Calculated properties

ScPd2ZnAl2 (space group P-3m1) / DFT (r2SCAN) / electrons per atom (filled shells, Sc 3d) 1.9 / band centre from the Fermi level (filled shells, Sc 3d) -2.08 eV / electrons per atom (filled shells, Pd 4d) 9.3 / band centre from the Fermi level (filled shells, Pd 4d) -3.96 eV / electrons per atom (filled shells, Zn 3d) 9.9 / band centre from the Fermi level (filled shells, Zn 3d) -7.82 eV
FeHf(SO<sub>4</sub>)<sub>3</sub> (space group Cc, monoclinic) / hybrid DFT (HSE06) / computed band gap 3.86 eV
C<sub>12</sub>H<sub>11</sub>BrN<sub>2</sub>O<sub>2</sub> (space group P-1, triclinic) / r²SCAN+rVV10 shifted to the HSE06 gap / computed onset above band gap 0.01 eV / onset of direct absorption at 10 per μm 3.44 eV / direct absorption at 589 nm 0.00 per μm / efficiency of an ideal solar cell 0.5 μm thick by direct absorption 1.7 %
Na<sub>4</sub>WO<sub>5</sub> (space group P-1, triclinic) / DFT (r2SCAN) / shear modulus 48 GPa / Young's modulus 116 GPa
ZnBe<sub>3</sub>Te<sub>4</sub> (space group P-43m, cubic), Va<sub>Zn</sub> defect / r²SCAN with HSE06 band edges (remark: further charges may be stable) / unpaired electrons (charge 0) 0.00 / unpaired electrons (charge -1) 1 / unpaired electrons (charge -2) 0.00
CaSb<sub>2</sub>Br<sub>2</sub> (space group R-3m, rhombohedral) / evGW0 / computed band gap 2.33 eV
RuPt<sub>2</sub>AgAl<sub>2</sub> (space group P-4m2, tetragonal) / hybrid DFT (HSE06) / computed band gap 0.00 eV
Ti6In2N (space group P4/mmm), (001) surface, ending in TiIn over Ti2N / DFT (r2SCAN) / work function 4.19 eV